First-principles data

Formula; Space group; Method; Result
HfMn2O3; P-62c; GGA-PBEsol; "volume of the conventional unit cell 131.9 Å³; number of formula units Z 2"
Al2 Au2 Ba1 Mg1; P-3m1; GGA-PBEsol; "volume of the conventional unit cell 136.0 Å³; number of atoms in the cell 6; volume per atom 22.66 Å³"
Ge1 N1 Sc2; P6_3/mmc; LDA; volume of the conventional unit cell (Z = 2) 116.5 Å³
Cd1 P4; P2_1/c; r²SCAN; volume of the conventional unit cell (Z = 2) 206.9 Å³
Br1 Cl1 Hf1; P-3m1; HSE06+D3; volume of the conventional unit cell (6 atoms) 128.9 Å³
Cl6 Cs2 Rh1 Tl1; Fm-3m; HSE06; "volume of the conventional unit cell 1246 Å³; number of atoms in the cell 40; volume per atom 31.15 Å³"
As1 Br1 Zn2; R3m; PBEsol+D3(BJ); "volume of the conventional unit cell (hexagonal axes, Z = 3) 285.9 Å³; volume per atom 23.83 Å³"
Mg4 Na1 Sb3; R-3m; r²SCAN; "volume of the conventional unit cell (hexagonal axes) 677.5 Å³; number of formula units Z 3"
Mg1 O3 Zn2; P3m1; rigid-ion Morse (force field); "volume of the conventional unit cell (6 atoms) 70.82 Å³; volume per atom 11.80 Å³"
Np; Pnma; GGA-PBEsol; "volume of the conventional unit cell 141.0 Å³; number of atoms in the cell 8"
TiTa3Nb; C2/m; r²SCAN; volume of the conventional unit cell (20 atoms) 356.4 Å³
Li1 Pd2 Tl1; I4/mmm; r²SCAN; volume of the conventional unit cell (Z = 2) 129.1 Å³
At1 La3 O4; P4/mmm; GGA-PBEsol; "volume of the conventional unit cell 165.1 Å³; number of formula units Z 1; volume per atom 20.64 Å³"
BaMnNi2AlAs2; I4/mmm; r²SCAN; "volume of the conventional unit cell 524.7 Å³; number of formula units Z 4"
CuTi4Al5; P4/mmm; r2SCAN+SOC; "volume of the conventional unit cell 154.3 Å³; number of atoms in the cell 10"
Ge1 Hf1 O8 Si2; P2; SevenNet-l3i5 (machine-learned potential); volume of the conventional unit cell (12 atoms) 126.7 Å³
S3 W1; Pm-3m; SOGGA; volume of the conventional unit cell (4 atoms) 99.03 Å³
B2 Co1 Pt1; Amm2; GGA-PBEsol; "volume of the conventional unit cell 73.42 Å³; number of formula units Z 2"
Al1 Cu1 Ni1 Zr1; P-6m2; GGA-PBEsol; "volume of the conventional unit cell 117.1 Å³; number of atoms in the cell 8"
MoSi2-type Ti2Pd; I4/mmm; GGA-PBEsol; "volume of the conventional unit cell 93.08 Å³; number of atoms in the cell 6"
Bi3 Br1 O4; P4/mmm; LDA; "volume of the conventional unit cell 137.9 Å³; number of formula units Z 1"
As1 Ge2 Mg2 P3; C2; PET-MAD-S 1.6 (machine-learned potential); volume of the conventional unit cell (16 atoms) 364.7 Å³
C4 Se6; P2_1/c; rVV10; "volume of the conventional unit cell 445.0 Å³; number of atoms in the cell 20"
Ba2 Br1 N1; R-3m; PET-OMat-S+D3(BJ) (machine-learned potential); "volume of the conventional unit cell (hexagonal axes) 350.8 Å³; number of atoms in the cell 12"
Ag2 Ge2 Sr1; I4/mmm; r²SCAN; "volume of the conventional unit cell (Z = 2) 215.0 Å³; volume per atom 21.50 Å³"
NaCl-type ScSb; -; r²SCAN; "volume of the conventional unit cell (8 atoms) 204.3 Å³; volume per atom 25.54 Å³"
Ba3V2O7; I4/mmm; r2SCAN+U; "volume of the conventional unit cell 337.0 Å³; number of formula units Z 2; volume per atom 14.04 Å³"
Cs1 O5 V2; Pna2_1; r2SCAN+U; "volume of the conventional unit cell (Z = 8) 1003 Å³; volume per atom 15.67 Å³"
Ba2(O2)F2; Cmce; HSE06; "volume of the conventional unit cell (Z = 4) 431.5 Å³; volume per atom 17.98 Å³"
As1 In2 Sb1; P-4m2; revTPSS; "volume of the conventional unit cell 127.0 Å³; number of formula units Z 1"
S1 Se1 Sn1; P-3m1; MACE-MPA-0+D3(BJ) (machine-learned potential); "volume of the conventional unit cell (12 atoms) 288.0 Å³; volume per atom 24.00 Å³"
B4 Ca1 Co2 Os2; P-4; GGA-PBE; volume of the conventional unit cell (Z = 2) 208.4 Å³